crystal & space group & method & result \\
\hline
monoclinic Cu₂HgSnSeS₃ & Cm, No. 8 & HSE06 + spin-orbit coupling & intrinsic thermopower at 600 K -355 uV/K; intrinsic thermopower at 900 K -225 uV/K \\
Mo5NiIr4 & P4/mmm & r2SCAN & imaginary dielectric function ε_2 (interband only) at 3 eV 27; imaginary dielectric function ε_2 (interband only) at 5 eV 13 \\